{"compound": "As2S3", "space_group": "C2/m, No. 12", "method": "r²SCAN+rVV10", "splitting of the top two valence bands [eV]": 0.17}
{"compound": "Hg3O2Cl2", "space_group": "P21/c, No. 14", "method": "r²SCAN+SOC", "remark": "The undoped crystal's own electrons and holes change the coefficient by 10 μV/K or more up to 10¹⁹ per cm³ at 600 K and up to 10²⁰ at 900 K, and the second set's often at heavier doping and lower temperature too. Those values, of which some even have their sign reversed, hang on the gap, and on giving electrons and holes the same relaxation time. r2SCAN usually makes a gap too narrow. HSE06 gives these bands a gap of 1.29 eV", "intrinsic S at room temperature (DOS scattering model) [μV K⁻¹]": -872, "intrinsic S at T = 600 K (DOS scattering model) [μV K⁻¹]": -433, "intrinsic S at T = 900 K (DOS scattering model) [μV K⁻¹]": -286}
{"compound": "BaLa3(BO3)4", "space_group": "R32", "method": "HSE06", "calculated band gap in one spin channel [eV]": 6.03}
{"compound": "Ba6SrZr(BO3)6", "space_group": "R-3", "system": "Al on Zr's site", "method": "r²SCAN with HSE06 band edges", "remark": "further charges may be stable", "PL band width W(300 K) for electron capture by the 0 state [eV]": 0.77}